| crystal | symmetry | theory | density of states at the Fermi level [per eV per atom] |
|---|---|---|---|
| La2ScRh4Sn3 | P-4m2 | r2SCAN | 0.67 |
| RuRh | P-6m2, no. 187 | r2SCAN | 1.05 |
| SrZn₃ | Cmcm, no. 63 | r2SCAN | 0.41 |
| Pd₁₅In₄Bi | P4/mmm, no. 123 | r2SCAN | 0.62 |
| Sc₂Ni₂Si | Immm, no. 71 | r2SCAN | 0.74 |
| Sc₃Pd₄Sn₄ | Immm, no. 71 | r2SCAN | 0.66 |
| Y₄GaBi | C2/c, no. 15 | r2SCAN | 0.67 |
| Cu3Sn | I4/mmm | r2SCAN | 0.22 |
| Sc₄Rh₂PdIn | R-3m, no. 166 | r2SCAN | 0.54 |
| Gd3PuB24 | P4/mmm | r2SCAN | 0.17 |
| Nb₃V₃B₄ | Amm2, no. 38 | r2SCAN | 0.33 |
| Sr₂RhInN | P4/mmm, no. 123 | r2SCAN | 0.65 |
| WTeSe | C2/m | r²SCAN+rVV10 | 0.23 |
| TmMn₆Ga₂Sn₄ | P6/mmm, no. 191 | r2SCAN | 0.60 |
| Hf₄GaC₂Te | P-6m2, no. 187 | r2SCAN | 0.19 |
| AgIn₂GaSn | P4/nmm, no. 129 | r2SCAN | 0.40 |